Within DFT (PBEsol), Co6Ru (C2/m) is found to have a net magnetization of 1.2 μB per atom.